At the DFT (LDA) level, Co₂InGe₂ [#164] shows a formation energy per atom of -0.1 eV per atom.
According to DFT (r2SCAN), PtAu6Zn10 [P-31m] has a formation energy per atom of -0.2 eV per atom.
According to DFT (r2SCAN), LaCu₂InO₅ [#62] has a formation energy per atom of -1.8 eV per atom.
According to HSEsol, claudetite (arsenic trioxide) [#14] has a formation energy per atom of -1.2 eV per atom. As measured, As2O3 (P21/c) has a formation enthalpy of -655.88 kJ/mol (claudetite, 298 K).
According to DFT (r2SCAN), La₄NiSn₂ [#11] has a formation energy per atom of -0.6 eV per atom.
At the PET-OMAD-S (machine-learned potential) level, AgPbSb [#216] shows a formation energy per atom of 0.1 eV per atom.
At the DFT (r2SCAN) level, Sr₃Ru₂Sn₇ [#65] shows a formation energy per atom of -0.4 eV per atom.
At the r²SCAN+rVV10 level, Mo₂TaSe₂Te₄ [#156] shows a formation energy per atom of -0.5 eV per atom.
At the DFT (r2SCAN) level, AuGaSiO₅ [#63] shows a formation energy per atom of -1.7 eV per atom.
At the DFT-PBEsol level, Co₂NiRu₅ [#139] shows a formation energy per atom of 0.2 eV per atom.
According to r²SCAN+rVV10, KLaAu₂Sb₂ [#164] has a formation energy per atom of -0.8 eV per atom.
According to DFT (r2SCAN), Ba₇Al₁₃ [#164] has a formation energy per atom of -0.3 eV per atom.